DFT results

Task: estimate the DFT-r2SCAN result for the FeB-type NdPt (1 0 0) surface (Pt termination above Nd).
Answer: mean tensile surface stress (τ11 + τ22)/2 0.6 N/m

Q: What does DFT-r2SCAN give for MnTa4S8 (P63/mmc) (remark: metallic, and in good metals electrons carry most of the heat)?
A: The Pugh's ratio B/G is 1.39, the longitudinal wave velocity is 4.45 km/s, the shear-wave speed cs is 2.70 km/s, the Debye-averaged speed of sound is 2.98 km/s, the Debye temperature θD is 334 K and the glass limit of κ_lat is 0.78 W/mK.

Task: estimate the r2SCAN with HSE06 band edges result for K vacancy in K2Sn(NH2)6 (R-3) (remark: further charges may be stable).
Answer: zero-phonon line for electron capture in charge state 0 2.07 eV, Franck-Condon shift dFC for capture of an electron by a center of charge 0 1.38 eV, avg. phonon energy (e⁻ capture at q = 0) 54 meV, lower limit on the Huang–Rhys factor for electron capture by a center of charge 0 25.7 and classical electron capture barrier for charge state 0 0.09 eV

Q: What does DFT-r2SCAN give for Sr2Mg5Zn12 (R-3m)?
A: The bulk elastic modulus is 50 GPa.

Q: What does r2SCAN with HSE06 band edges give for Ca on Na's site in antifluorite Na2S (Fm-3m) (in the growth that favours it most)?
A: The defect formation energy at mid-gap is -0.49 eV.

Task: estimate the DFT-r2SCAN result for Sc7Ir2S2 (Imm2).
Answer: formation energy -1.2 eV/atom

Q: What does r2SCAN+rVV10 with HSE06 band edges give for substitutional strontium on the rubidium site (Sr(Rb)) in RbTi2Br9 (P2/c) (at the chemical potentials of the host's decomposition phases) (remark: further charges may be stable)?
A: The defect formation energy of the +1 charge state for EF at the valence band edge is -1.07 eV and the defect formation energy of the 0 charge state for EF at the valence band edge is 0.77 eV.

Q: What does r2SCAN+rVV10 with HSE06 band edges give for hydrogen in an interstitial position (H(i)) in Mg2HgSe3 (Cc)?
A: The (+1/-1) defect level above the top of the valence band is 1.75 eV and the (+1/-1) defect level below the bottom of the conduction band is 0.45 eV.

Task: estimate the r2SCAN shifted to the HSE06 gap result for FeAl2Se3S (P1).
Answer: refractive index in the long-wavelength limit 2.17, ε_inf 4.71, 589 nm refractive index 2.24, double refraction at long wavelengths 0.014, optical birefringence at 589 nm 0.013 and reciprocal dispersive power 22

Q: What does r2SCAN+U give for AlCrTaO6 (P4_2nm)?
A: The mean local plus induced spin moment per Cr atom is 2 Bohr magnetons.

Task: estimate the DFT-r2SCAN result for Y2Ni7Zn3 (P2/m).
Answer: ρλ product along the least favorable axis 21.7 ×10⁻¹⁶ Ω m²

Task: estimate the DFT-r2SCAN result for pyrite-type PtP2 (Pa-3) (at 600 K).
Answer: cubic force at classical thermal amplitudes (% of harmonic) 14, four-phonon percentage of the total scattering rate of heat-carrying phonons 7 and coherences' conductivity κC as a percentage of total lattice thermal conductivity 1

Task: estimate the DFT-HSE06 result for HfScIn (P4/nmm).
Answer: lowest zone-center optical phonon frequency (negative if imaginary) 60.60 cm-1

Q: What does CCSD(T) embedded in RPA+ give for diffusion of the F(O)-V(O) complex in silicon dioxide (α-quartz, 1+ charge state) (remark: r2SCAN's barrier changed by +0.31 eV from the smaller supercell to the larger, so it may not be converged in the cell's size; The r2SCAN search in 72 sites also met a path whose top is at only about 4.1 eV; At the highest saddle the closed shell isn't the lowest electronic state; A doubles amplitude reaches 0.22, so one determinant may be a poor start; this method missed its lab check)?
A: The three-dimensional diffusion barrier is 5.01 eV.

Q: What does r2SCAN+SOC give for Rb3TlTe4 (Immm)?
A: The r2SCAN+SOC band gap is 0.11 eV.

Task: estimate the DFT-r2SCAN result for Hf6PtBi (Pm-3).
Answer: imaginary dielectric function ε2 (interband only) at 3 eV 12 and imaginary dielectric function ε2 (interband only) at 5 eV 8.8

Task: estimate the HISS result for CaRhGeN (P4/nmm).
Answer: calculated E_gap 0.0 eV

Q: What does DFT-r2SCAN give for Lu3Tl (P6_3/mmc)?
A: The ρ is 11.44 g cm⁻³, the energy above the convex hull of competing phases is 55 meV atom⁻¹, the cohesive energy of the solid is 3.95 eV/atom and the DOS(EF) is 0.76 per eV per atom.

Q: What does PET-OMat-S (machine-learned potential) give for V2Pd (P4/nmm)?
A: The formation energy is -0.2 eV/atom.

Q: What does DFT-PBEsol give for Ga2AlP3 (I-4m2) (at p = 3 GPa)?
A: The lowest zone-center optical phonon frequency (negative if imaginary) is 90.57 cm-1, the mean κ_lat (T = 300 K) is 48.38 W/mK, the κL (⊥ c, 300 K) is 51.57 W/mK and the lattice thermal conductivity (κxx + κyy + κzz)/3 at 300 K with one isotope per element is 49.66 W/mK.

Q: What does PET-OMat-S+D3(BJ) (machine-learned potential) give for CaNa2S2 (P-3m1)?
A: The lowest zone-center optical phonon frequency (negative if imaginary) is 137.6 cm-1.

Task: estimate the DFT-r2SCAN result for PdGeAs4 (P2_1/c).
Answer: intensity reflection coefficient at 450 nm 58 %, intensity reflection coefficient at 550 nm 57 %, intensity reflection coefficient at 633 nm 58 % and intensity reflection coefficient at 650 nm 59 %

Task: estimate the DFT-HSE06 result for ordered BeTe0.5Se0.5 (Pna2_1).
Answer: formation energy -0.7 eV/atom

Q: What does DFT-HSE06 give for the kyanite-type Al2GeO5 (0 1 0) surface (Al2O4 termination above AlGe2O4, from the bulk band edges)?
A: The E_vac − E_VBM is 8.2 eV.